r2SCAN run on Ru3Mn3MgP4 (P-6m2) finished: density of states at the Fermi level = 0.51 per eV per atom
r2SCAN run on Y2Zr3Ni2 (C2/m) finished: density of states at the Fermi level = 1.09 per eV per atom
r2SCAN run on Mg7Y3 (C2/m) finished: density of states at the Fermi level = 0.67 per eV per atom
r2SCAN run on BiGaAu5 (P4/mmm) finished: density of states at the Fermi level = 0.35 per eV per atom
r2SCAN run on GaCu3Ge (Pmmn) finished: density of states at the Fermi level = 0.26 per eV per atom
r2SCAN run on Al2Au2Ca (I4/mmm) finished: density of states at the Fermi level = 0.46 per eV per atom
r2SCAN run on BaMg12Au6 (R-3m) finished: density of states at the Fermi level = 0.38 per eV per atom
r2SCAN run on Ce2RuAl (P63cm) finished: density of states at the Fermi level = 1.06 per eV per atom
r2SCAN run on Mo2NbTaB4 (Amm2) finished: density of states at the Fermi level = 0.39 per eV per atom
r2SCAN run on AlCo2Ge (P4/mmm) finished: density of states at the Fermi level = 0.29 per eV per atom
r2SCAN run on AlGa4In3Ba2 (P-4m2) finished: density of states at the Fermi level = 0.25 per eV per atom
r2SCAN run on Cu4PdCa2As3 (P-4m2) finished: density of states at the Fermi level = 0.23 per eV per atom
r2SCAN run on Hf7Co2Bi2 (Imm2) finished: density of states at the Fermi level = 0.74 per eV per atom
r2SCAN run on PtIr2Ti3 (P4/mmm) finished: density of states at the Fermi level = 0.72 per eV per atom
r2SCAN run on Ir4VMg3 (P4/mmm) finished: density of states at the Fermi level = 0.54 per eV per atom
r2SCAN run on AlZn4Cu5 (P4/mmm) finished: density of states at the Fermi level = 0.22 per eV per atom
r2SCAN run on AlCo4Y (P-6m2) finished: density of states at the Fermi level = 0.60 per eV per atom
r2SCAN run on CrTaP (P4/nmm) finished: density of states at the Fermi level = 0.39 per eV per atom
r²SCAN+U run on Rb5Pu2F12 (C2/m) finished: density of states at the Fermi level = 0.50 per eV per atom
r2SCAN run on PtRh3La2As4 (P-4m2) finished: density of states at the Fermi level = 0.57 per eV per atom
r2SCAN run on Ga5Ru4Ni (P4/mmm) finished: density of states at the Fermi level = 0.72 per eV per atom
r2SCAN run on Sn4Pd4Sc3 (Immm) finished: density of states at the Fermi level = 0.66 per eV per atom
r2SCAN run on Rh12Sr2Ge7 (P-6) finished: density of states at the Fermi level = 0.49 per eV per atom
r2SCAN run on Rh5Ti2MgB2 (P4/mbm) finished: density of states at the Fermi level = 0.26 per eV per atom
r2SCAN run on ZrCoIn (P-62m) finished: density of states at the Fermi level = 0.67 per eV per atom
r2SCAN run on SnIn4Sr5 (P4/mmm) finished: density of states at the Fermi level = 0.51 per eV per atom
r2SCAN run on Zr2Se2S (C2/m) finished: density of states at the Fermi level = 0.50 per eV per atom
r2SCAN run on Pd4NaP2 (Cmmm) finished: density of states at the Fermi level = 0.34 per eV per atom
r2SCAN run on TiNi10B3 (Fm-3m) finished: density of states at the Fermi level = 0.48 per eV per atom
r2SCAN run on Zn17ZrSc (R3m) finished: density of states at the Fermi level = 0.20 per eV per atom
r2SCAN run on ScZr4Zn5 (P4/mmm) finished: density of states at the Fermi level = 0.53 per eV per atom
r2SCAN run on In2PdCe (Cmcm) finished: density of states at the Fermi level = 0.68 per eV per atom